1. F1 O10 Rb2 Sc1 Si4 (space group I4/m, #87), electrons: r²SCAN + SOC Seebeck coefficient at 600 K and a carrier concentration of 1e+18 cm⁻³ -502 μV K⁻¹, Seebeck coefficient at 600 K and a carrier concentration of 1e+19 cm⁻³ -307 μV K⁻¹, Seebeck coefficient at 600 K and a carrier concentration of 1e+20 cm⁻³ -137 μV K⁻¹, Seebeck coefficient at 600 K and a carrier concentration of 1e+21 cm⁻³ -81 μV K⁻¹
2. half-Heusler LiMgBi: r²SCAN and r²SCAN+rVV10 largest electro-optic tensor element rij 4.50 pm/V, maximum electro-optic figure of merit n³r 137 pm/V, maximum n³r/ε with ε along the applied field 9.60 pm/V, optical refractive index 3.123